At the MACE-MPA-0 (machine-learned potential) level, Pd$_3$Pt$_2$ (#71) shows a lowest optical phonon frequency at Γ (imaginary shown as negative) of 64.28 cm^-1.

According to DFT (r2SCAN), Co$_2$CsO$_5$Rb (#146) has a crystal density of 3.63 g/cm³, a decomposition energy ΔE$_d$ (compound minus competing phases) of 76 meV per atom and an atomization energy per atom of 4.13 eV/atom.

According to HSEsol, RbTe$_2$Tl (#140) has a computed VBM–CBM gap of 0.86 eV.

At the DFT (r2SCAN) level, LiPr2IrO6 (P21/c) (remark: 4f moments left out; the magnetic order is undecided) shows a total magnetic moment per atom of 0.20 Bohr magnetons per atom.

According to DFT (r2SCAN), CrPt$_2$Rh (#123) has a crystal density of 15.79 g/cm³, an atomization energy per atom of 5.36 eV/atom and a D(E$_F$) of 1.14 per eV per atom.

According to WC, BeS$_2$Zn (#156) has a lowest optical phonon frequency at Γ (imaginary shown as negative) of 108.1 cm^-1.

At the DFT (r2SCAN) level, AlLa$_2$Ru$_2$ (#71) shows a crystal density of 7.68 g/cm³, a decomposition energy ΔE$_d$ (compound minus competing phases) of 78 meV per atom, an atomization energy per atom of 5.21 eV/atom and a D(E$_F$) of 0.55 per eV per atom.

According to GW (G₀W₀@PBE), 2H-SnS2 (P-3m1) (+1.5% biaxial strain in the (0001) plane) (remark: doubtful: the cell may not be fully relaxed) has a computed lowest direct band-gap energy E$_{dir}$ of 2.198 eV. In the lab, unstrained SnS2 (CdI2 type, P-3m1) shows a smallest direct gap of 2.88 eV (single crystal, forbidden direct transitions, optical absorption).